Simulation summary

orthorhombic PtPoO₄ (space group No. 18) / r2SCAN+rVV10 / cell volume V: 154.2 Å³ / number of formula units Z: 2
cubic CrAl₃ (space group No. 221) / GGA-PBE / volume of the unit cell (Z = 1): 59.40 Å³